Computed values

formula; space group; theory; result
FrCsAgInCl6; F-43m; r²SCAN+rVV10+SOC; "volume of the conventional unit cell (Z = 4) 1141 Å³; volume per atom 28.53 Å³"
Pd4NiAu; P4/mmm, #123; r²SCAN; "volume of the conventional unit cell 88.19 Å³; number of formula units Z 1"
CaLa2PtAl3Ge2; Amm2; r²SCAN; "volume of the conventional unit cell 395.3 Å³; number of atoms in the cell 18; volume per atom 21.96 Å³"
Mg2AgZn2Hg; C2/m; HSEsol; "volume of the conventional unit cell 215.6 Å³; number of atoms in the cell 12"
La2Al2O2Se3S; Pmc2_1, #26; HISS; volume of the conventional unit cell (20 atoms) 387.8 Å³
LuFe2Ge2; Pbcm, #57; r²SCAN; "volume of the conventional unit cell 305.0 Å³; number of formula units Z 4; volume per atom 15.25 Å³"
CuGaGe; F-43m, #216; PET-MAD-S 1.6 (machine-learned potential); volume of the conventional unit cell (Z = 4) 195.5 Å³
U2ScTiSi2; P4/nmm, #129; r²SCAN; "volume of the conventional unit cell (12 atoms) 222.2 Å³; volume per atom 18.52 Å³"
SnGeSe4; C2/m, #12; PBE+D3(BJ); "volume of the conventional unit cell 572.2 Å³; number of formula units Z 4"
Y2Co2CIn2; C2/m, #12; GGA-PBEsol; "volume of the conventional unit cell 252.7 Å³; number of atoms in the cell 14"
Sr3FeTiO7; I4mm, #107; r²SCAN+U; "volume of the conventional unit cell 305.0 Å³; number of atoms in the cell 24; volume per atom 12.71 Å³"
K4Pd2S3O3; Cm, #8; HSE; volume of the conventional unit cell (24 atoms) 465.1 Å³
θ-Al2O3; C2/m, #12; rigid-ion Morse (force field); volume of the conventional unit cell (Z = 4) 178.7 Å³
Cu12Zn6GeSi5Te12S12; C2; r²SCANh; volume of the conventional unit cell (Z = 2) 2111 Å³
CdN2; P6/mmm, #191; GGA-PBEsol; volume of the conventional unit cell (3 atoms) 50.91 Å³
CrNbO4; I-4m2; GGA-PBE; "volume of the conventional unit cell 146.5 Å³; number of atoms in the cell 12"